Calculated properties

Ba2Pd2Al3 (C2/m, #12)
functional: r2SCAN meta-GGA
energy above the hull (EAH): 26 meV/atom
E_coh: 3.91 eV/atom
density of states at the Fermi level: 0.56 per eV per atom
unrenormalised electronic heat capacity coefficient: 9.31 mJ/(mol K²)
crystallographic density D_x: 5.52 g/cm^3

CaAuIn4 (Cmcm, #63)
functional: r2SCAN meta-GGA
energy above the hull (EAH): 20 meV/atom
E_coh: 2.95 eV/atom
density of states at the Fermi level: 0.25 per eV per atom
unrenormalised electronic heat capacity coefficient: 3.54 mJ/(mol K²)
crystallographic density D_x: 7.85 g/cm^3
formation energy per atom including spin-orbit coupling: -0.444 eV/atom

MoFe3Pt12 (P4/mmm, #123)
functional: r2SCAN meta-GGA
energy above the hull (EAH): 16 meV/atom
E_coh: 5.77 eV/atom
density of states at the Fermi level: 0.67 per eV per atom
unrenormalised electronic heat capacity coefficient: 25.1 mJ/(mol K²)
crystallographic density D_x: 18.25 g/cm^3
formation energy per atom including spin-orbit coupling: -0.269 eV/atom

CeYAs2 (R-3m, #166)
functional: r2SCAN+rVV10
energy above the hull (EAH): 2 meV/atom
E_coh: 5.48 eV/atom
density of states at the Fermi level: 0.65 per eV per atom
unrenormalised electronic heat capacity coefficient: 6.12 mJ/(mol K²)
crystallographic density D_x: 6.05 g/cm^3

Zr5Pb3P (P63/mcm, #193)
functional: r2SCAN meta-GGA
energy above the hull (EAH): 0.0 meV/atom
E_coh: 5.20 eV/atom
density of states at the Fermi level: 0.48 per eV per atom
unrenormalised electronic heat capacity coefficient: 10.17 mJ/(mol K²)
crystallographic density D_x: 9.32 g/cm^3
formation energy per atom including spin-orbit coupling: -0.732 eV/atom

ErNi2Ge2 (I4/mmm, #139)
functional: r2SCAN meta-GGA
energy above the hull (EAH): 0.0 meV/atom
density of states at the Fermi level: 0.60 per eV per atom
unrenormalised electronic heat capacity coefficient: 7.00 mJ/(mol K²)
crystallographic density D_x: 9.15 g/cm^3

Sr3IrCu (Pmmn)
functional: r2SCAN meta-GGA
energy above the hull (EAH): 72 meV/atom
E_coh: 3.40 eV/atom
density of states at the Fermi level: 0.27 per eV per atom
unrenormalised electronic heat capacity coefficient: 3.20 mJ/(mol K²)
crystallographic density D_x: 5.66 g/cm^3
formation energy per atom including spin-orbit coupling: -0.100 eV/atom

Y6InAs2Se3 (C2/m, #12)
functional: r2SCAN+rVV10
energy above the hull (EAH): 45 meV/atom
E_coh: 5.32 eV/atom
density of states at the Fermi level: 0.28 per eV per atom
unrenormalised electronic heat capacity coefficient: 7.9 mJ/(mol K²)
crystallographic density D_x: 5.73 g/cm^3

Cu9Ta16O48 (Fmmm, #69)
functional: r2SCAN+U
energy above the hull (EAH): 5 meV/atom
density of states at the Fermi level: 0.18 per eV per atom
unrenormalised electronic heat capacity coefficient: 30.7 mJ/(mol K²)
crystallographic density D_x: 8.22 g/cm^3
formation energy per atom including spin-orbit coupling: -2.629 eV/atom

Cu3GaV4O14 (P1, #1)
functional: r2SCAN+U
energy above the hull (EAH): 3 meV/atom
density of states at the Fermi level: 0.20 per eV per atom
unrenormalised electronic heat capacity coefficient: 10.3 mJ/(mol K²)
crystallographic density D_x: 3.98 g/cm^3

Na3Tl2NbSe6 (C2/m)
functional: r2SCAN+rVV10
energy above the hull (EAH): 23 meV/atom
E_coh: 3.46 eV/atom
density of states at the Fermi level: 0.13 per eV per atom
unrenormalised electronic heat capacity coefficient: 3.8 mJ/(mol K²)
crystallographic density D_x: 5.91 g/cm^3
formation energy per atom including spin-orbit coupling: -0.858 eV/atom

Ni2AgSn4 (R-3m, #166)
functional: r2SCAN meta-GGA
energy above the hull (EAH): 13 meV/atom
E_coh: 3.71 eV/atom
density of states at the Fermi level: 0.35 per eV per atom
unrenormalised electronic heat capacity coefficient: 5.74 mJ/(mol K²)
crystallographic density D_x: 8.37 g/cm^3
formation energy per atom including spin-orbit coupling: -0.104 eV/atom